r²SCAN with HSE06 band edges gives Ga vacancy in InGa7O12 [P-1] (site 2i at 0.16 0.67 0.05, in the growth that favours it most) a defect formation energy of the -3 charge state for EF at the valence band edge of 11.80 eV.